DFT results

formula, space group, theory, conventional cell volume (hexagonal axes) [Å³], number of formula units Z
HfLaP2, R-3m, AM05, 255.5, 3